With HSE06 hybrid DFT, we obtain for indium incorporated on the silicon site in Si₄₀N₄₀O₂₀ glass (remark: this method failed its lab check in oxides; a learned potential made the glass) a standard deviation of the (0/-1) charge transition level above the VBM across sites of 0.41 eV.
With HSE06 hybrid DFT, we obtain for the oxygen self-interstitial in W₂₅O₇₅ glass (remark: this method failed its lab check; a learned potential made the glass) a standard deviation of the (+1/0) charge transition level above the VBM across sites of 0.34 eV, a standard deviation of the (-1/-2) charge transition level above the VBM across sites of 0.35 eV, a standard deviation of the (+1/-1) charge transition level above the VBM across sites of 0.24 eV, a standard deviation of the (0/-2) charge transition level above the VBM across sites of 0.30 eV and a standard deviation of the (+1/-2) charge transition level above the VBM across sites of 0.24 eV.
With HSE06 hybrid DFT, we obtain for chromium incorporated on the silicon site in Si₃₃.₃₃O₆₆.₆₇ glass (remark: this method failed its lab check; a learned potential made the glass; HSE06 spreads holes too much in silica; often metastable) a standard deviation of the (+2/+1) charge transition level above the VBM across sites of 0.18 eV.
Calculations on a copper interstitial in Ga₄₀O₆₀ glass with HSE06 hybrid DFT (remark: this method failed its lab check; a learned potential made the glass) yield a standard deviation of the (+2/+1) charge transition level above the VBM across sites of 0.39 eV.
With HSE06 hybrid DFT, we obtain for hydrogen incorporated on the nitrogen site in Si₃₆.₃₆N₁₈.₁₈O₄₅.₄₅ glass (remark: this method failed its lab check in oxides; a learned potential made the glass; HSE06 spreads holes too much in silica) a standard deviation of the (+2/+1) charge transition level above the VBM across sites of 0.62 eV.
With HSE06 hybrid DFT, we obtain for Cr on In's site in amorphous InGaZnO4 (remark: this method failed its lab check; a learned potential made the glass; often metastable) a standard deviation of the (0/-1) charge transition level above the VBM across sites of 0.28 eV.
With HSE06 hybrid DFT, we obtain for boron incorporated on the silicon site in hydrogenated amorphous silicon, with 10% H (remark: this method failed its lab check in oxides; a learned potential made the glass; the carrier often lies away from the defect) a standard deviation of the (0/-1) charge transition level above the VBM across sites of 0.11 eV.
With HSE06 hybrid DFT, we obtain for Pt on Si's site in amorphous Hf2Si2O5N2 (remark: this method failed its lab check in oxides; a learned potential made the glass) a standard deviation of the (+1/0) charge transition level above the VBM across sites of 0.73 eV, a standard deviation of the (0/-1) charge transition level above the VBM across sites of 0.84 eV, a standard deviation of the (-1/-2) charge transition level above the VBM across sites of 0.40 eV, a standard deviation of the (-2/-3) charge transition level above the VBM across sites of 0.65 eV, a standard deviation of the (0/-2) charge transition level above the VBM across sites of 0.49 eV and a standard deviation of the (-1/-3) charge transition level above the VBM across sites of 0.23 eV.
With HSE06 hybrid DFT, we obtain for electrons trapped by the film itself in Sc₄₀O₆₀ glass (remark: this method failed its lab check; a learned potential made the glass) a standard deviation of the (0/-1) charge transition level above the VBM across sites of 0.14 eV, a standard deviation of the (-1/-2) charge transition level above the VBM across sites of 0.20 eV and a standard deviation of the (0/-2) charge transition level above the VBM across sites of 0.16 eV.
Calculations on indium incorporated on the germanium site in Ge₃₃.₃₃O₆₆.₆₇ glass with HSE06 hybrid DFT (remark: this method failed its lab check; a learned potential made the glass; only 2 of 6 sites gave a value) yield a standard deviation of the (-1/-2) charge transition level above the VBM across sites of 0.09 eV.
With HSE06 hybrid DFT, we obtain for platinum incorporated on the silicon site in La₁₈.₁₈Si₁₈.₁₈O₆₃.₆₄ glass (remark: this method failed its lab check; a learned potential made the glass) a standard deviation of the (-2/-4) charge transition level above the VBM across sites of 0.34 eV.